{"compound": "TbKGeS4", "space_group": "#4", "method": "r2SCAN and r2SCAN+rVV10", "remark": "signs depend on the cell's orientation", "ions' part of the Pockels coefficient (r22) [pm/V]": -2.10, "ions' part of the Pockels coefficient (r32) [pm/V]": 0.49, "ions' part of the Pockels coefficient (r52) [pm/V]": -0.70, "ions' part of the Pockels coefficient (r43) [pm/V]": 0.08, "ions' part of the Pockels coefficient (r12) [pm/V]": 0.17, "ions' part of the Pockels coefficient (r61) [pm/V]": -0.06}
{"compound": "Ag2SiS3", "space_group": "#9", "method": "r2SCAN", "remark": "signs depend on the cell's orientation", "ions' part of the Pockels coefficient (r11) [pm/V]": 3.35, "ions' part of the Pockels coefficient (r21) [pm/V]": -1.59, "ions' part of the Pockels coefficient (r62) [pm/V]": -0.98, "ions' part of the Pockels coefficient (r51) [pm/V]": 1.59, "ions' part of the Pockels coefficient (r42) [pm/V]": 0.89, "ions' part of the Pockels coefficient (r23) [pm/V]": 0.55}
{"compound": "Al2SiSe", "space_group": "I-42d", "method": "r2SCAN", "remark": "signs depend on the cell's orientation", "ions' part of the Pockels coefficient (r63) [pm/V]": -0.04, "ions' part of the Pockels coefficient (r41) [pm/V]": -0.30}
{"compound": "AlGaCa2O5", "space_group": "#46", "method": "r2SCAN", "remark": "signs depend on the cell's orientation", "ions' part of the Pockels coefficient (r13) [pm/V]": 0.69, "ions' part of the Pockels coefficient (r33) [pm/V]": -0.92, "ions' part of the Pockels coefficient (r51) [pm/V]": 0.58, "ions' part of the Pockels coefficient (r23) [pm/V]": 0.39, "ions' part of the Pockels coefficient (r42) [pm/V]": 0.02}
{"compound": "AlYSe3", "space_group": "#40", "method": "r2SCAN and r2SCAN+rVV10", "remark": "signs depend on the cell's orientation", "ions' part of the Pockels coefficient (r33) [pm/V]": 1.40, "ions' part of the Pockels coefficient (r23) [pm/V]": -1.46, "ions' part of the Pockels coefficient (r51) [pm/V]": 0.23, "ions' part of the Pockels coefficient (r13) [pm/V]": 0.34, "ions' part of the Pockels coefficient (r42) [pm/V]": -0.29}
{"compound": "LiClO4·3H2O", "space_group": "#186", "method": "r2SCAN and r2SCAN+rVV10", "remark": "signs depend on the cell's orientation", "ions' part of the Pockels coefficient (r33) [pm/V]": 1.47, "ions' part of the Pockels coefficient (r13) [pm/V]": -0.51, "ions' part of the Pockels coefficient (r51) [pm/V]": -0.17}